Simulation summary

- InAuPdSn (space group P3m1): SevenNet-0 (machine-learned potential) lowest Γ-point phonon frequency excluding acoustic modes (imaginary reported as negative) 53.97 1/cm
- Ge5Si (space group P3m1), +1.5% biaxial strain in the (11-20) plane: DFT-PBEsol lowest Γ-point phonon frequency excluding acoustic modes (imaginary reported as negative) 56.17 1/cm
- B2 cobalt aluminide, uniaxial strain ε = +1.5% along [110]: DFT-PBEsol lowest Γ-point phonon frequency excluding acoustic modes (imaginary reported as negative) 323.2 1/cm, λ 0.066, mean free path of electrons at 300 K 61.53 nm
- NiAs-type ScTe (space group P63/mmc), +2.4% uniaxial strain along [0001]: DFT-PBEsol lowest Γ-point phonon frequency excluding acoustic modes (imaginary reported as negative) 116.6 1/cm, phonon-limited basal-plane resistivity at 300 K 55.23 μΩ·cm, c-axis resistivity due to electron-phonon scattering at 300 K 40.63 μΩ·cm, λ 0.400, mean free path of electrons at 300 K 3.712 nm